Simulation summary

Within r²SCAN+rVV10, AcTh2PS4 [I4/mcm] is found to have a volume of the conventional unit cell (32 atoms) of 771.8 Å³ and a volume per atom of 24.12 Å³. U2Ir5PdB2 [P4/mmm] was studied in r²SCAN+rVV10, where its unit-cell volume (Z = 1) equals 153.0 Å³. LaMnGe [P4/nmm] was studied in r²SCAN, where its volume of the unit cell equals 137.3 Å³, its number of atoms in the cell equals 6 and its volume per atom equals 22.88 Å³. CsMg4As3 [P4/mmm] was studied in r²SCAN, where its unit-cell volume (Z = 1) equals 216.2 Å³. Er2BiN2 [I4/mmm] was studied in PBEsol, where its conventional cell volume equals 185.1 Å³ and its number of atoms in the cell equals 10. ilmenite CdTiO3 [R-3] was studied in PBE, where its unit cell volume (hexagonal axes) equals 365.7 Å³, its number of formula units Z equals 6 and its volume per atom equals 12.19 Å³. Within r²SCAN, Li2ZnGeS4 [I-4] is found to have a volume of the conventional unit cell (16 atoms) of 319.5 Å³. Al5P2As3 [R3m] was studied in GFN1-xTB (tight binding), where its volume of the unit cell (hexagonal axes, 30 atoms) equals 644.7 Å³. Cs2RbLaF6 [P2_1/c] was studied in r²SCAN, where its cell volume equals 479.6 Å³, its number of formula units Z equals 2 and its volume per atom equals 23.98 Å³. LaYAl2O6 [P4/mmm] was studied in PBE, where its unit cell volume equals 106.6 Å³, its number of atoms in the cell equals 10 and its volume per atom equals 10.66 Å³. Within r²SCAN+D3(BJ), HfTiSe2Te2 [Pm] is found to have a cell volume of 157.7 Å³ and a number of formula units Z of 1. Within r²SCAN, Pt2PdAl [Fmmm] is found to have a cell volume of 469.1 Å³ and a number of atoms in the cell of 32.